First-principles data

Task: estimate the r2SCAN+rVV10 result for a (10-11)-oriented surface of La8IrSe4S3 (space group R-3m) (top layer 2 Se (out of Se2S2), then 4 La and, on the other side, top layer 2 S (out of Se2S2), then 4 La).
Answer: avg. surface energy γs 1.31 J/m2 and tensile surface stress averaged over both faces and all in-plane directions -0.3 N/m

Task: estimate the r²SCAN result for a (110)-oriented surface of Ca5Ag2Ga (space group I4/mcm) (top layer Ag, then 2 Ca and, on the other side, top layer Ca4Ag2, then Ag).
Answer: avg. surface energy γs 0.73 J/m2 and tensile surface stress averaged over both faces and all in-plane directions 0.4 N/m

Task: estimate the r²SCAN result for a (111)-oriented surface of Mg3Ru2 (space group P4132) (top layer 3 Mg, then 3 Mg and 3 Ru and, on the other side, top layer 3 Mg, then 3 Ru).
Answer: avg. surface energy γs 1.60 J/m2 and tensile surface stress averaged over both faces and all in-plane directions 1.5 N/m

Task: estimate the r2SCAN+rVV10 result for a (101)-oriented surface of Mg2HgSe3 (space group Cc) (top layer Mg2HgSe3, then Mg2HgSe3).
Answer: avg. surface energy γs 0.52 J/m2 and tensile surface stress averaged over both faces and all in-plane directions 0.2 N/m

Q: What does r²SCAN give for the (311) surface of AlTa7N8 (space group Fm-3m) (ending in half a plane of Ta over N)?
A: The avg. surface energy γs is 1.53 J/m2 and the tensile surface stress averaged over both faces and all in-plane directions is 2.4 N/m.

Task: estimate the r2SCAN+rVV10 result for a (10-10)-oriented surface of ordered Hg0.5Cd0.5Te (space group P3m1) (top layer HgTe, then CdTe and, on the other side, top layer CdTe, then HgTe).
Answer: avg. surface energy γs 0.27 J/m2 and tensile surface stress averaged over both faces and all in-plane directions 0.3 N/m

Q: What does r²SCAN give for a (111)-oriented surface of Ru2VGa (space group Fm-3m) (top layer a half-occupied layer of Ru, then V and, on the other side, top layer a half-occupied layer of Ru, then Ga)?
A: The avg. surface energy γs is 3.15 J/m2 and the tensile surface stress averaged over both faces and all in-plane directions is 2.2 N/m.

Task: estimate the r²SCAN result for the (110) surface of Sr4Fe3RuO12 (space group P4/mmm) (ending in Fe3RuO8 over Sr4O4 and, on the other side, ending in Sr4O4 over Fe3RuO8).
Answer: avg. surface energy γs 1.21 J/m2 and tensile surface stress averaged over both faces and all in-plane directions 2.6 N/m

Q: What does r²SCAN give for the (011) surface of SrSi7N10 (space group Pc) (ending in N over N and Si2N and, on the other side, ending in N over Si)?
A: The avg. surface energy γs is 2.29 J/m2 and the tensile surface stress averaged over both faces and all in-plane directions is -0.2 N/m.

Task: estimate the r²SCAN result for a (10-11)-oriented surface of Ba3Lu4O9 (space group R3) (top layer 2 O, then Ba).
Answer: avg. surface energy γs 1.45 J/m2, height of occupied surface states above the valence-band maximum (VBM) 0.22 eV, depth of empty surface states below the conduction band minimum 0.53 eV and tensile surface stress averaged over both faces and all in-plane directions 0.5 N/m

Q: What does r²SCAN give for a (-112)-oriented surface of Y11Nb3O24 (space group P1) (top layer O, then 5 O and, on the other side, top layer O, then 3 O)?
A: The avg. surface energy γs is 0.93 J/m2, the height of occupied surface states above the valence-band maximum (VBM) is 0.50 eV and the tensile surface stress averaged over both faces and all in-plane directions is 1.8 N/m.

Task: estimate the r²SCAN result for a (100)-oriented surface of La2Mg4PtAg (space group Amm2) (top layer LaAg, then Mg and, on the other side, top layer Mg, then Mg and LaPt).
Answer: avg. surface energy γs 1.00 J/m2 and tensile surface stress averaged over both faces and all in-plane directions 0.6 N/m